[r2SCAN with HSE06's shift] a-Ge₁₄Sb₂₄Te₆₂ (at.%) (remark: a learned potential made the glass): n at 1550 nm = 4.725
[r2SCAN] Tl2HgF4 (Cmmm): number of 2p electrons per fluorine atom in filled states = 5.6, mean energy of the filled fluorine 2p states measured from the valence band edge = -3.07 eV
[r2SCAN+U+rVV10] C₄H₂₀Cl₄CoN₂O₄ (#2): average spin moment per Co atom including induced moments = 3 Bohr magnetons
[r2SCAN] BaSrI₃Cl (#160): CBM effective mass = 0.67 m₀
[HSE06] TaPt₅ (#65): lowest Γ-point phonon frequency excluding acoustic modes (imaginary reported as negative) = 95.43 cm^-1
[r2SCAN] Ni2Si (Pnma), at 600 K (remark: metallic, and in good metals electrons carry most of the heat; by r2SCAN, their part is 40 W/(m K) at 300 K; the lattice part leaves out scattering by electrons, so may be too high): lattice thermal conductivity (kL) = 2.3 W m-1 K-1, κL (isotopically pure) = 2.4 W m-1 K-1, lattice thermal conductivity including grain-boundary scattering (100 nm grains) = 2.1 W m-1 K-1, thermal diffusivity α (lattice only) = 0.62 mm²/s, heat capacity at constant volume (Cv) = 3.76 MJ/(m³ K), heat-capacity-weighted relative anharmonic linewidth (% of phonon frequency) = 5.2
[HSE06+D3(BJ)] ZrTiSe2S4 (Pm) (remark: doubtful): CBM effective mass = 0.32 m₀
[r2SCAN+U] Ca₂YWO₆ (#14): mh at 13° to [001] = 1.9 m₀, m*h,b = 2.2 m₀, hole effective mass mh* at 13° from the (100) normal = 5.8 m₀
[r2SCAN] CaTi₄O₉ (#85): highest polar LO phonon frequency = 1035 cm^-1
[r2SCAN+SOC] CaCd₂Sb₂ (#164) (remark: The undoped crystal's own electrons and holes change the coefficient by 10 μV/K or more up to 10¹⁸ per cm³ at 600 K and up to 10¹⁹ at 900 K, and the second set's often at heavier doping and lower temperature too. Those values, of which some even have their sign reversed, hang on the gap, and on giving electrons and holes the same relaxation time. r2SCAN usually makes a gap too narrow. HSE06 gives these bands a gap of 0.56 eV): thermoelectric power of the undoped crystal at 300 K = -157 uV/K, thermoelectric power of the undoped crystal at 600 K = -159 uV/K, thermoelectric power of the undoped crystal at 900 K = -132 uV/K
[r2SCAN] CoAl6Si2 (P-62m): formation energy per atom = -0.10 eV/atom
[derived from HSE06, and from the study of a defect (r2SCAN, against HSE06's band edges, with one trapped carrier's self-interaction removed)] LaVO₄ (lanthanum vanadate) (#64), silicon substitutional on vanadium: depth of the dopant acceptor level from the nearest band edge = 1.66 eV